{"compound": "Hg₃RuF₆", "space_group": "P3̄1m", "method": "DFT (r2SCAN)", "net magnetization [μB per atom]": 0.00}
{"compound": "Ca₃Y₃AgS₈", "space_group": "R3̄m", "method": "r2SCAN+SOC", "SOC-induced valence-band spin splitting [meV]": 0.00, "VB spin-splitting coefficient α [eV Å]": 0.00, "conduction-electron spin splitting [meV]": 0.00, "coefficient α of the linear-in-k spin splitting in the conduction band [eV Å]": 0.00}
{"compound": "ordered Sr₀.₂Ca₀.₈S", "space_group": "C2/m", "system": "T = 300 K", "method": "DFT (r2SCAN)", "κ_L,a [W/(m·K)]": 8.5, "κ_lat (b axis) [W/(m·K)]": 12, "lattice thermal conductivity κ_l in the c direction [W/(m·K)]": 8.3}
{"compound": "RbIF", "space_group": "Fmmm", "method": "DFT (PBEsol)", "cell volume per atom [Å3/atom]": 29.6}
{"compound": "CrNi₂Pd₉", "space_group": "P4/mmm", "method": "r2SCAN+SOC", "magnetic anisotropy energy density [MJ/m³]": -0.56, "magnetic anisotropy energy (MAE) [meV per magnetic atom]": -0.20}
{"compound": "TiCoGa", "space_group": "R3m", "method": "DFT (r2SCAN)", "cell volume per atom [Å3/atom]": 14.1}
{"compound": "Sc₆Au₅", "space_group": "Immm", "method": "DFT (r2SCAN)", "volume-specific absorption cross-section σ_abs/V of a small sphere in H₂O (400–700 nm) [μm²/μm³]": 27, "volume-specific absorption cross-section σ_abs/V of a small sphere in H₂O (700–1350 nm) [μm²/μm³]": 7.4}
{"compound": "lead hydroxide iodide", "space_group": "Pnma", "system": "V_I, host decomposition products as atomic reservoirs", "method": "r2SCAN with HSE06 band edges", "formation energy with the Fermi level at midgap [eV]": 0.51}
{"compound": "TlPbLaSi3O9", "space_group": "P-1", "method": "DFT (r2SCAN)", "rigidity modulus [GPa]": 28, "elastic modulus (E) [GPa]": 71}
{"compound": "tetragonal MnAl(001) deposited on cubic AlAs(100)", "method": "r2SCAN+rVV10", "minimum distance across the interface d_min [Å]": 2.48, "potential step due to the interface dipole [eV]": -1.94}
{"compound": "RaTl₂Po₂", "space_group": "R3̄m", "method": "HSE06+D3", "cell volume per atom [Å3/atom]": 39.4}
{"compound": "Y₁₂Ni₆Si", "space_group": "Im3̄", "method": "DFT (r2SCAN)", "electric field gradient V_zz at Y [×10²¹ V/m²]": -4.33, "asymmetry parameter of the electric field gradient at Y": 0.02, "electric field gradient V_zz at Ni [×10²¹ V/m²]": -6.24, "asymmetry parameter of the electric field gradient at Ni": 0.94, "absolute value of eQV_zz/h at the nickel nucleus [MHz]": 24.4, "Ni NQR frequency ν_NQR (highest line) [MHz]": 13.9}
{"compound": "Ag₂AsPSe₄", "space_group": "P1", "system": "hole-type charge carriers", "method": "r2SCAN+SOC", "thermoelectric power at 900 K and a carrier density of 1e+18 cm⁻³ [μV/K]": 776, "thermoelectric power at 900 K and a carrier density of 1e+19 cm⁻³ [μV/K]": 578, "thermoelectric power at 900 K and a carrier density of 1e+20 cm⁻³ [μV/K]": 380, "thermoelectric power at 900 K and a carrier density of 1e+21 cm⁻³ [μV/K]": 186}
{"compound": "C₆H₂₂Br₄N₂Sn", "space_group": "P1̄", "system": "pressure: 1 GPa", "method": "DFT (r2SCAN)", "CBM effective mass [m₀]": 1.02}
{"compound": "SrMgPd₂", "space_group": "R3̄m", "method": "DFT (r2SCAN)", "elastic tensor component C11 [GPa]": 97.0, "elastic tensor component C12 [GPa]": 36.1, "elastic tensor component C13 [GPa]": 23.7, "elastic tensor component C33 [GPa]": 69.5, "elastic tensor component C44 [GPa]": 18.2, "elastic tensor component C14 [GPa]": 0.0}
{"compound": "TlInZnSiTe₄", "space_group": "I222", "system": "uniaxial ε_[100] = +1.5%, ε_⊥ = 0", "method": "HISS", "calculated energy gap [eV]": 0.73}